Computed values

ZrSe2 (space group Fm-3m) / PET-MAD-S 1.6 (machine-learned potential) / unit cell volume (12 atoms) 285.8 Å³
PdPbSn (space group F-43m) / r2SCAN / unit cell volume 290.2 Å³ / number of formula units Z 4
Cd2Pd2Sr3 (space group Immm, No. 71) / r2SCAN / unit cell volume 408.0 Å³ / number of formula units Z 2
AgHgLa4Ni8Sb6 (space group I-42m, No. 121) / PBEsol / unit cell volume 774.5 Å³ / number of atoms in the cell 40
chalcopyrite CuGaTe2 / rev-vdW-DF2 / unit cell volume (Z = 4) 444.0 Å³
Hf3Ir6LuY2 (space group Immm, No. 71) / PBEsol / unit cell volume 429.4 Å³ / number of formula units Z 2
SiTeO4 (space group P21/m) / r2SCAN / unit cell volume 167.4 Å³ / number of atoms in the cell 12 / volume per atom 13.95 Å³
Ag2AlCa2 (space group Immm, No. 71) / PET-OMAD-S (machine-learned potential) / unit cell volume (10 atoms) 232.5 Å³ / volume per atom 23.25 Å³
Cu4KNb2S8Tl (space group Pm, No. 6) / PBE0 / unit cell volume 393.7 Å³ / number of atoms in the cell 16 / volume per atom 24.61 Å³
LaMgNiGa2 (space group Imm2) / r2SCAN / unit cell volume (10 atoms) 197.8 Å³
Hf3Si3N8 (space group Pm) / PET-OMat-S (machine-learned potential) / unit cell volume 190.3 Å³ / number of formula units Z 1
Au3Ca2Sr (space group P4/mmm, No. 123) / PET-OMAD-S (machine-learned potential) / unit cell volume (Z = 1) 143.9 Å³